First-principles data

Compound	Symmetry	Method	L*	CIELAB a*	b* coordinate in CIELAB colour space	Metric chroma C*$_{ab}$
Ni$_2$Pt$_2$Cu	Immm	r²SCAN	85	2	3	4
VWCr	Cmcm	r²SCAN	81	-1	-1	2
EuNi2Si2	I4/mmm	r²SCAN	70	6	8	10
ZrTa$_3$Ni$_2$	Fmm2	r²SCAN	82	0.00	7	7
HfPt$_2$Zn	Pmmn	r²SCAN	77	1	4	4
Ba$_2$PdAu$_2$	C2/m	r²SCAN	69	1	5	5
Au$_5$Ge$_2$Sb$_2$	C2/m	r²SCAN	84	1	4	4
Pd$_4$Au$_3$	C2/m	r²SCAN	82	1	5	5
CuSbAsTe	R$\bar{3}$m	r2SCAN+rVV10	63	8	-6	10
CaPtBi	F$\bar{4}$3m	r2SCAN+rVV10	61	2	-15	15
CaLaAuSn	F$\bar{4}$3m	r²SCAN	79	-4	-4	5
HfTiRh	P4/mmm	r²SCAN	81	0.00	1	1